- ZrTi2Ag3Zn3In3 (Cmm2): WC (remark: doubtful: it includes the strain energy of another functional's geometry) ΔH_f -0.16 eV/atom
- Zr₂AuGa (P4/mmm, #123): vdW-DF3-opt2 (remark: doubtful: it includes the strain energy of another functional's geometry) ΔH_f -0.57 eV/atom